r²SCAN predicts that SnZnTeO₆ (P-31c) has an electron density-of-states effective mass of 0.26 m0, a 300 K effective density of conduction-band states N_C of 3.3e+18 cm^-3, a ΔE to next CB of 1.99 eV, a hole eff. mass of 4.5 m0, an effective hole mass for density of states calculations of 13 m0 and a valence-band effective DOS at 300 K of 1.2e+21 cm^-3.
r²SCAN predicts that GaOsNbMg (F-43m) has an electron density-of-states effective mass of 0.78 m0, a 300 K effective density of conduction-band states N_C of 1.7e+19 cm^-3, a ΔE to next CB of 1.08 eV, a hole eff. mass of 0.51 m0, an effective hole mass for density of states calculations of 2.1 m0 and a valence-band effective DOS at 300 K of 7.7e+19 cm^-3.
r2SCAN+rVV10 gives YK₂SbTe₄ (P2/m) an electron density-of-states effective mass of 0.33 m0, a 300 K effective density of conduction-band states N_C of 4.7e+18 cm^-3, a ΔE to next CB of 0.62 eV, a hole eff. mass of 0.91 m0, an effective hole mass for density of states calculations of 2.3 m0 and a valence-band effective DOS at 300 K of 8.7e+19 cm^-3.
r2SCAN+rVV10 gives ordered SrTe₀.₇₅Se₀.₂₅ (P2/c) an electron density-of-states effective mass of 0.89 m0, a 300 K effective density of conduction-band states N_C of 2.1e+19 cm^-3, a ΔE to next CB of 0.00 eV, a hole eff. mass of 0.72 m0, an effective hole mass for density of states calculations of 0.86 m0 and a valence-band effective DOS at 300 K of 2e+19 cm^-3.
r²SCAN predicts that PN₂H (P2/c) has an electron density-of-states effective mass of 1.9 m0, a 300 K effective density of conduction-band states N_C of 6.6e+19 cm^-3, a ΔE to next CB of 0.28 eV, a hole eff. mass of 3.7 m0, an effective hole mass for density of states calculations of 8.2 m0 and a valence-band effective DOS at 300 K of 5.9e+20 cm^-3.
r²SCAN predicts that Ag3Mn(IO3)6 (P-1) has an electron density-of-states effective mass of 4.8 m0, a 300 K effective density of conduction-band states N_C of 2.7e+20 cm^-3, a separation between the lowest conduction band and the next one of the same spin of 1.51 eV, an exchange splitting between the conduction band minima of the two spin channels of 1.20 eV, a hole eff. mass of 10 m0 and an effective hole mass for density of states calculations of 7.5 m0.
r²SCAN predicts that Re₆Sr₂S₁₁ (R-3c) has an electron density-of-states effective mass of 9.7 m0, a 300 K effective density of conduction-band states N_C of 7.6e+20 cm^-3, a ΔE to next CB of 0.00 eV, a hole eff. mass of 1.3 m0, an effective hole mass for density of states calculations of 2.0 m0 and a valence-band effective DOS at 300 K of 6.8e+19 cm^-3.
r²SCAN predicts that Cs3Rb4KF8 (R-3m) has an electron density-of-states effective mass of 0.46 m0, a 300 K effective density of conduction-band states N_C of 7.9e+18 cm^-3, a ΔE to next CB of 0.40 eV, a hole eff. mass of 3.5 m0, an effective hole mass for density of states calculations of 11 m0 and a valence-band effective DOS at 300 K of 9e+20 cm^-3.